Calculated properties

Q: What does r2SCAN give for C<sub>3</sub>Mo<sub>2</sub>Ti<sub>2</sub> (No. 12) (+2.25% biaxial strain in the (001) plane, other dimensions held)?
A: The wavenumber of the lowest-lying optical phonon at the Brillouin zone centre (negative if imaginary) is 173.2 1/cm.

Task: estimate the PET-MAD-S 1.6 (machine-learned potential) result for Cd3HgZn2Te6 (Cm).
Answer: wavenumber of the lowest-lying optical phonon at the Brillouin zone centre (negative if imaginary) 23.89 1/cm